At the DFT-r2SCAN level, tetragonal Fe6GaSi (space group P4/mmm, no. 123) shows a resistivity–mean free path product along the worst axis of 9.54 ×10⁻¹⁶ Ω m² and a spin polarisation of the current of 70 %.